First-principles data

Formula; Symmetry; Method; Reflectivity (450 nm) [%]; Reflectivity (550 nm) [%]; Reflectivity (633 nm) [%]; Reflectivity (650 nm) [%]
Au6InGa; P4/mmm; r²SCAN; 51; 69; 75; 75